First-principles data

DFT-r2SCAN run on tetragonal strontium rhodium copper phosphide (Sr₂Rh₃CuP₄) (P-4m2, tetragonal) finished: volume of the unit cell = 183.7 Å³, number of atoms in the cell = 10, volume per atom = 18.37 Å³